Simulation summary

According to HSE06, ordered HgTe$_{0.8}$Se$_{0.2}$ (space group R3m) has a calculated band gap of 0.00 eV.

According to r²SCAN, Hf$_{2}$TiNi$_{2}$Pd$_{2}$As$_{4}$ (space group Pm) (at 600 K) has a frequency at 50% cumulative lattice thermal conductivity for 100 nm grains of 53 cm-1 and a frequency at 90% cumulative lattice thermal conductivity for 100 nm grains of 96 cm-1.

According to r²SCAN+U, nickelous sulfate (space group Pmn2$_{1}$) (at 600 K) has a single-grain lattice thermal conductivity κ$_{l}$ (a axis, 100 nm grain) of 2.5 W m⁻¹ K⁻¹, a κ$_{L}$ along b in a single 100 nm grain of 2.6 W m⁻¹ K⁻¹ and a lattice thermal conductivity along the c axis within a single 100 nm grain of 2.8 W m⁻¹ K⁻¹.

According to r²SCAN+rVV10, monoclinic Cs3Ca2US6 (space group No. 12) has a heat of formation of -1.93 eV atom⁻¹.

At the r²SCAN+U level, YCu2F6 (space group C2/m) shows a current spin polarization of -100 %.

At the BLYP level, La$_{8}$Ir$_{3}$RhAu$_{3}$ (space group R$\bar{3}$m) shows a mean density of states in a window of roughly ±0.4 eV centred on E$_{F}$ of 0.613 states/eV per atom.

According to r²SCAN, BaYAgS3 (space group Cmcm) (at 300 K) has a frequency at 50% cumulative lattice thermal conductivity for 100 nm grains of 63 cm-1 and a frequency at 90% cumulative lattice thermal conductivity for 100 nm grains of 144 cm-1.

At the r²SCAN+rVV10 level, K$_{2}$AgBi (space group Cmcm) shows a NLO coefficient d$_{powder}$ of 0.00 pm/V and a maximum SHG coefficient d for parallel pump and harmonic polarizations of 0.00 pm/V.

At the r²SCAN level, hexagonal perovskite Ba$_{3}$ZnRu$_{2}$O$_{9}$ (at 600 K) shows a frequency at 50% cumulative lattice thermal conductivity for 100 nm grains of 62 cm-1 and a frequency at 90% cumulative lattice thermal conductivity for 100 nm grains of 342 cm-1.

At the r²SCAN level, FeGeP6 (space group C2/m) shows a Re ε$_{r}$ at 633 nm wavelength of 21 and an imaginary part of the dielectric constant at a wavelength of 633 nm of 12.

According to r²SCAN+rVV10, trigonal SiO$_{2}$(10$\bar{1}$0) covered by hexagonal NbB$_{2}$(11$\bar{2}$0) has a shortest film–substrate distance of 1.49 Å.

At the r²SCAN+rVV10 level, BaIrAuSb$_{2}$ (space group P4/nmm) shows an optical absorption per unit volume of a small spherical particle in water between 400 and 700 nm of 21 μm²/μm³ and an optical absorption per unit volume of a small spherical particle in water between 700 and 1350 nm of 9.5 μm²/μm³.

According to BEEF-vdW, Ru$_{2}$VSi (space group Fm$\bar{3}$m) has a V/N of 13.1 A^3/atom.

At the r²SCAN level, Y3AgZn3 (space group C2/m) shows a worst-axis resistivity scaling figure of merit ρ$_{0}$ × λ of 39.8 ×10⁻¹⁶ Ω m² and a current spin polarization of 9 %.

According to r²SCAN, the (10$\bar{1}$1) facet of Dy$_{2}$Fe$_{12}$Al$_{5}$ (space group R3m) has a γ$_{surf}$ of 1.79 J m⁻².

At the r²SCAN level, Ca$_{2}$AgO$_{2}$Cl (space group R$\bar{3}$m) shows a B$_{0}$ of 66 GPa.